Calculated properties

At the r2SCAN level, Ga₂Pd₄LaCa₂ in C2/m shows a mean Bader charge (Ca) of 1.36 e, a mean Bader charge (La) of 1.54 e, a mean Bader charge (Pd) of -1.06 e and a mean Bader charge (Ga) of -0.02 e.

According to r2SCAN, Lu₂Si₂O₇ in P2₁/c has a mean phonon frequency (Lu) of 136 cm-1, a mean phonon frequency (Si) of 596 cm-1 and a mean phonon frequency (O) of 497 cm-1.

According to r2SCAN+SOC, Pt₃Ba₂O₈ in C2/m has a valence spin splitting of 0.00 meV, a valence spin splitting coefficient α of 0.00 eV Å, a conduction spin splitting of 0.00 meV and a conduction spin splitting coefficient α of 0.00 eV Å.

According to r2SCAN+rVV10, Hg2CdZnSeS3 in Cm has a formation energy of -0.52 eV/atom.

At the DD-r2SCANH with spin-orbit coupling level, AlYGeO₅ in Pbam shows a calculated band gap of 7.33 eV.

According to r2SCAN+rVV10, Cu₃LaSb₂ in P6/mmm (remark: the magnetic order is undecided) has a magnetic moment of 0.00 μB/atom.

At the r2SCAN+rVV10 level, RaK₄Cl₆ in Cmcm shows a nearest neighbours (K–Cl) of 2.97 Å and a nearest neighbours (Ra–Cl) of 3.11 Å.

According to r2SCANh, Sn3GeO5 in P21 has a volume of 16.4 Å³/atom.

According to r2SCAN+U, Zn3Ni2Mn4O12 in C2/c has a gap slope with pressure of 2.3 meV/GPa, a calculated gap slope with log volume of -0.42 eV, a calculated least direct gap slope with log volume of -0.87 eV, a log moment slope with log volume of 0.35 and a hydrostatic bulk modulus of 183 GPa.

According to r2SCAN, ZrMgY₂O₆ in P2₁/c (for T = 600 K) has a lattice thermal conductivity within one 100 nm grain (a) of 1.8 W/(m K), a lattice thermal conductivity within one 100 nm grain (b) of 1.8 W/(m K) and a lattice thermal conductivity within one 100 nm grain (c) of 1.8 W/(m K).

According to HSE06+SOC, the interface of Ge₀.₉₆₈₇₅Sn₀.₀₃₁₂₅ with Al₀.₃₁₂₅Ga₀.₆₈₇₅As, coherently strained to (110)-oriented Ge (remark: this method failed a lab check: barrier for electrons) has an electron barrier from the first layer into the second of 0.280 eV.

At the r2SCAN level, IrRh₂Ni in P4mm shows an electrons per atom (filled shells, Ni 3d) of 8.7, a band centre from the Fermi level (filled shells, Ni 3d) of -2.04 eV, an electrons per atom (filled shells, Rh 4d) of 8.2, a band centre from the Fermi level (filled shells, Rh 4d) of -3.09 eV, an electrons per atom (filled shells, Ir 5d) of 7.9 and a band centre from the Fermi level (filled shells, Ir 5d) of -3.74 eV.

According to r2SCAN with HSE06 band edges, a strontium self-interstitial (Srᵢ) in NZP-type SrZr₄P₆O₂₄ (at the chemical potential limit most favorable to the defect) (remark: further charges may be stable) has a formation energy with Fermi level in mid gap of -1.01 eV.

According to HSE06, VOCl₂ in C2/m has a magnetic moment of 0.25 μB/atom.

At the r2SCAN+SOC level, holes in Sr4P2Te in Fd-3m shows a Seebeck coefficient at 900 K (doping 1e+18 per cm³) of 806 μV/K, a Seebeck coefficient at 900 K (doping 1e+19 per cm³) of 609 μV/K, a Seebeck coefficient at 900 K (doping 1e+20 per cm³) of 410 μV/K and a Seebeck coefficient at 900 K (doping 1e+21 per cm³) of 213 μV/K.

At the r2SCAN+rVV10 level, I-42d CuInS2(110) on Fm-3m LaN(100) shows a work of separation of 1.08 J/m², a shortest distance across of 1.92 Å and an interface dipole of 2.62 eV.

According to r2SCAN, the (010) surface of Nb₃B₃C in Cmcm (terminated by Nb over B) has a work function of 4.03 eV.

At the r2SCAN level, the (100) surface of Ag3Cd2 in Fdd2 shows a work function of 4.38 eV.

According to HSE06+D3(BJ), Sn₂HfS₄Se₂ in Cm (+2.4% biaxial strain parallel to (001), zero out-of-plane strain) has a calculated smallest direct gap of 1.413 eV, an energy relative to the unstrained cell of 12.77 meV/atom and a mean in-plane stress, positive in tension of 3.565 GPa.

At the r2SCAN+rVV10 level, CuZn(110)/La-terminated La₂SiO₅(010) (X1 oxyorthosilicate type) (remark: this method failed a lab check: a work of adhesion's change between two substrates) shows a work of separation of 0.95 J/m², a work of adhesion (at most twice the metal's surface energy) of 0.95 J/m² and a contact angle of 114 degrees.

At the r2SCAN+rVV10 level, NaCaAsO4 in Cmcm shows a shear modulus of 39 GPa and a Young's modulus of 102 GPa.

According to r2SCAN, AuNi₂MgN in P4/mmm has a formation energy of -0.25 eV/atom.

According to r2SCAN, In₃Co₂Y₃ in C2/m has a largest spin moment within a sphere of 1.57 μB.

At the r2SCAN level, ScZr2Co in Pnma shows a magnetic moment of 0.00 μB/atom.

According to r2SCAN+rVV10, AuSb2S2 in P21/m has a plasma frequency of 2.52 eV, a rms Fermi velocity of 6.04 ×10⁵ m/s, a resistivity times mean free path of 51.2 ×10⁻¹⁶ Ω m², a lowest plasma frequency of 0.69 eV, a highest plasma frequency of 3.84 eV and a resistivity times mean free path along best axis of 24.1 ×10⁻¹⁶ Ω m².

At the r2SCAN level, PtNiSc₂ in P4/mmm shows a width of hyperbolic range of 0.00 eV and a mean interband ε2 from 800 to 2500 nm of 12.

At the r2SCAN level, ordered Hf₀.₅Zr₀.₅Ga in Amm2 (remark: metallic, and in good metals electrons carry most of the heat) shows an electronic thermal conductivity by Wiedemann Franz at 300 K of 31 W/(m K), a bulk over shear modulus of 1.59, a longitudinal sound speed of 5.10 km/s, a transverse sound speed of 2.99 km/s, a mean sound speed of 3.31 km/s, a Debye temperature of 370 K and a minimum lattice thermal conductivity of 0.87 W/(m K).

According to HSE06+SOC, n-type carriers in Tl₃AsO₄ in P6₃ has a highest power factor over relaxation time (300 K) of 21 ×10¹⁰ W/(m K² s), a highest power factor over relaxation time (600 K) of 43 ×10¹⁰ W/(m K² s) and a highest power factor over relaxation time (900 K) of 60 ×10¹⁰ W/(m K² s).

According to r2SCAN, Co₅Mn₂SiB₂ in P4/mbm has an elastic constant (C11) of 384 GPa, an elastic constant (C12) of 145 GPa, an elastic constant (C13) of 174 GPa, an elastic constant (C33) of 362 GPa, an elastic constant (C44) of 172 GPa and an elastic constant (C66) of 123 GPa.

At the r2SCAN+D3(BJ) level, Te₂Se in P6₃mc (initially P63mc) shows a volume of 30.3 Å³/atom.

According to r2SCAN, theta-TaN has a quadrupole coupling size (N) of 0.050 MHz and a highest NQR line (N) of 0.038 MHz.

According to r2SCAN+rVV10, AuAc₃SiS₇ in P6₃ has a calculated least direct gap of 2.19 eV and a calculated band gap with spin-orbit coupling of 2.08 eV.